Calculated properties

| Crystal | Symmetry | Theory | Remark | Result |
|---|---|---|---|---|
| Ir₂CaBaGe₆ | Amm2 | r²SCAN | - | unit cell volume 407.8 Å³; number of atoms in the cell 20 |
| MoY₂O₆ | P2/c | r²SCAN | - | unit cell volume (Z = 4) 445.7 Å³ |
| Cd₂BaAs₂ | P3̄m1 | r²SCAN | - | unit cell volume (15 atoms) 415.9 Å³; volume per atom 27.73 Å³ |
| MgLa₂O₂ | I4/mmm | r²SCAN | - | unit cell volume 244.7 Å³; number of formula units Z 2 |
| Al₃Cu₅Pt₄ | P3m1 | HSE06 | - | unit cell volume (Z = 1) 163.3 Å³ |
| PbScAgO₄ | I4̄ | WC | doubtful: it relaxed to a cell whose proportions differ from the given one's by over 8% | unit cell volume 254.7 Å³; number of atoms in the cell 14; volume per atom 18.19 Å³ |
| Cd₂Li₂Rb₂Se₃S | C2 | rMS-RPBEl | - | unit cell volume (20 atoms) 569.4 Å³ |
| HfGeSe4 | P21/c | r2SCAN+rVV10 | - | unit cell volume 627.4 Å³; number of formula units Z 4; volume per atom 26.14 Å³ |
| ZnAg₂SiSTe₃ | Cm | r²SCAN | - | unit cell volume 437.4 Å³; number of atoms in the cell 16 |
| YbTlF₃ | Pm3̄m | MS1 | - | unit cell volume (5 atoms) 84.33 Å³ |
| Zn₂BiNa₃O₆ | C2/m | HSE06 | - | unit cell volume (Z = 2) 278.9 Å³ |
| CdSnCs₂I₆ | P4/m | PBE | - | unit cell volume 461.7 Å³; number of atoms in the cell 10; volume per atom 46.17 Å³ |
| NiAgCs₂F₆ | I4/mmm | r2SCAN+U | - | unit cell volume 327.6 Å³; number of formula units Z 2; volume per atom 16.38 Å³ |
| Hg2Ge2PAs3 | C2 | SevenNet-l3i5 (machine-learned potential) | - | unit cell volume 824.4 Å³; number of formula units Z 4 |
| Lu3ScO6 | R-3 | r²SCAN | - | unit cell volume (hexagonal axes, 60 atoms) 802.2 Å³ |
| GaMgNa₂F₆ | R3̄ | r2SCAN+U | - | unit cell volume (hexagonal axes) 372.0 Å³; number of formula units Z 3 |